Calculated properties

r2SCAN+rVV10 gives hexagonal Mn3ZnBi4 (space group No. 194) a volume of the conventional unit cell of 374.9 Å³ and a number of atoms in the cell of 16. r2SCAN meta-GGA gives tetragonal Cs2BaCdAs2 (space group No. 115) a volume of the conventional unit cell of 229.9 Å³, a number of atoms in the cell of 6 and a volume per atom of 38.32 Å³. GGA-PBEsol predicts that Cu4IrNiAl6 (space group P4mm) has a volume of the conventional unit cell of 153.2 Å³, a number of formula units Z of 1 and a volume per atom of 12.76 Å³. GGA-PBE predicts that cubic cesium aluminate (space group No. 227) has a volume of the conventional unit cell (32 atoms) of 552.8 Å³.